{"compound": "Mg2CoH5", "space_group": "P4/nmm", "system": "(201) surface, ending in 2 H (out of CoH4) over half a plane of Mg, CoH2 (out of CoH4) and Mg2H2", "method": "r²SCAN", "tensile surface stress averaged over directions [N/m]": 0.5}
{"compound": "RhSbP", "space_group": "P21/c", "system": "(100) surface, ending in Sb over Rh", "method": "r²SCAN", "tensile surface stress averaged over directions [N/m]": 1.6}
{"compound": "Li2BaSi", "space_group": "Pmmn", "system": "(001) surface, ending in Ba over Si", "method": "r²SCAN", "tensile surface stress averaged over directions [N/m]": -0.1}
{"compound": "(001)-oriented HgKS3Sb surface", "space_group": "C2/c, #15", "system": "K-terminated, with Sb beneath", "method": "r2SCAN+rVV10", "tensile surface stress averaged over directions [N/m]": -0.1}
{"compound": "YNiGa", "space_group": "Pnma", "system": "(101) surface, ending in Y over YNi", "method": "r²SCAN", "tensile surface stress averaged over directions [N/m]": 0.9}
{"compound": "(10-10)-oriented hafnium surface", "space_group": "P63/mmc, #194", "system": "Hf-terminated, with 2 Hf beneath", "method": "r²SCAN", "tensile surface stress averaged over directions [N/m]": 1.7}
{"compound": "Mg4Ag3", "space_group": "I4/mmm", "system": "(101) surface, ending in half a plane of Ag over Ag and Mg", "method": "r²SCAN", "tensile surface stress averaged over directions [N/m]": 1.1}
{"compound": "(001)-oriented OS2Sm2 surface", "space_group": "P21/c, #14", "system": "S-terminated, with S and O beneath", "method": "r²SCAN", "remark": "4f levels left out", "tensile surface stress averaged over directions [N/m]": 0.4}
{"compound": "(100)-oriented N4YZr4 surface", "space_group": "I4/m, #87", "system": "terminated by half a plane of Y, with ZrN beneath", "method": "r²SCAN", "tensile surface stress averaged over directions [N/m]": 2.7}
{"compound": "(001)-oriented MnP-type zirconium monotelluride surface", "system": "Te-terminated, with Zr beneath", "method": "r²SCAN", "tensile surface stress averaged over directions [N/m]": 0.2}
{"compound": "(150)-oriented AsInSe3 surface", "space_group": "Cmc21, #36", "system": "Se-terminated, with AsSe beneath", "method": "r2SCAN+rVV10", "tensile surface stress averaged over directions [N/m]": 0.3}
{"compound": "(100)-oriented terbium dialuminide surface", "space_group": "Fd-3m, #227", "system": "terminated by half a plane of Tb, with 2 Al beneath", "method": "r²SCAN", "tensile surface stress averaged over directions [N/m]": 1.1}
{"compound": "(011)-oriented In6Mg5Sn surface", "space_group": "Immm, #71", "system": "terminated by half a plane of Sn, with In beneath", "method": "r²SCAN", "tensile surface stress averaged over directions [N/m]": 0.9}
{"compound": "(112)-oriented γ''-NbNi3 surface", "system": "NbNi3-terminated, with NbNi3 beneath", "method": "r²SCAN", "tensile surface stress averaged over directions [N/m]": 3.2}
{"compound": "(100)-oriented cubic Laves phase CaPd2 surface", "system": "terminated by half a plane of Pd, with Ca beneath", "method": "r²SCAN", "tensile surface stress averaged over directions [N/m]": 1.3}
{"compound": "(201)-oriented Hf3Si2 surface", "space_group": "P4/mbm, #127", "system": "Si-terminated, with Hf beneath", "method": "r²SCAN", "tensile surface stress averaged over directions [N/m]": 1.9}
{"compound": "(20-1)-oriented rubidium tungstate surface", "space_group": "C2/m, #12", "system": "Rb-terminated, with O beneath", "method": "r²SCAN", "tensile surface stress averaged over directions [N/m]": 0.2}
{"compound": "(11-20)-oriented In4PdRh3 surface", "space_group": "R-3m, #166", "system": "In4PdRh3-terminated, with In4PdRh3 beneath", "method": "r²SCAN", "tensile surface stress averaged over directions [N/m]": 3.9}
{"compound": "(10-11)-oriented Al6C3N2 surface", "space_group": "R-3m, #166", "system": "Al-terminated, with N beneath", "method": "r²SCAN", "tensile surface stress averaged over directions [N/m]": 0.4}
{"compound": "HfAu4In", "space_group": "C2/m", "system": "(20-1) surface, ending in half a plane of Au2In over HfAu2", "method": "r²SCAN", "tensile surface stress averaged over directions [N/m]": 1.6}
{"compound": "(010)-oriented CaPtSi surface", "space_group": "P21/c, #14", "system": "Pt-terminated, with CaSi beneath", "method": "r²SCAN", "tensile surface stress averaged over directions [N/m]": 0.9}
{"compound": "NdAu2Ge2", "space_group": "I4/mmm", "system": "(101) surface, ending in half a plane of Nd over Au", "method": "r²SCAN", "tensile surface stress averaged over directions [N/m]": 1.0}
{"compound": "(110)-oriented DyGa2Pd surface", "space_group": "Cmcm, #63", "system": "Dy-terminated, with Pd beneath", "method": "r²SCAN", "tensile surface stress averaged over directions [N/m]": 1.1}
{"compound": "(110)-oriented CuOPdSe surface", "space_group": "P4/nmm, #129", "system": "terminated by half a plane of Pd, with CuOSe beneath", "method": "r²SCAN", "tensile surface stress averaged over directions [N/m]": 0.5}